{"formula": "delafossite AuAlO2", "sg": "R-3m, rhombohedral", "xc": "DFT-r2SCAN", "mean Bader basin volume (Au) [Å³]": 17.7, "mean Bader basin volume (Al) [Å³]": 3.3, "mean Bader basin volume (O) [Å³]": 11.8}
{"formula": "Cd3BeSe4", "sg": "P-43m, cubic", "xc": "r²SCAN+rVV10", "mean Bader basin volume (Cd) [Å³]": 21.7, "mean Bader basin volume (Be) [Å³]": 2.5, "mean Bader basin volume (Se) [Å³]": 33.2}
{"formula": "CsLuZnTe2Se", "sg": "Cmcm, orthorhombic", "xc": "r²SCAN+rVV10", "mean Bader basin volume (Cs) [Å³]": 37.3, "mean Bader basin volume (Lu) [Å³]": 15.3, "mean Bader basin volume (Zn) [Å³]": 15.2, "mean Bader basin volume (Te) [Å³]": 45.5, "mean Bader basin volume (Se) [Å³]": 33.7}
{"formula": "Y2Ni5Pt5", "sg": "Pmmm, orthorhombic", "xc": "DFT-r2SCAN", "mean Bader basin volume (Y) [Å³]": 14.3, "mean Bader basin volume (Ni) [Å³]": 12.9, "mean Bader basin volume (Pt) [Å³]": 19.2}